Simulation summary

Calculations on CsSnClI2 (P4/mmm) with DFT (PBE) yield a volume of the conventional unit cell of 224.4 Å³ and a number of formula units Z of 1.
Calculations on Ta2NbSi6 (C222) with MS-B86bl yield a unit-cell volume of 260.1 Å³ and a number of formula units Z of 2.
Calculations on cubic perovskite KCaH3 with HSE06+D3 yield a unit cell volume (5 atoms) of 84.15 Å³.
Calculations on BaNiGeO4 (P212121) with PBE+U yield a conventional cell volume (Z = 4) of 433.2 Å³.